Computed values

Zn4MgSe5 (P3m1) by Meep, on r²SCAN with the gap of HSE06 => efficiency of a flat lens's zone at 633 nm 58 %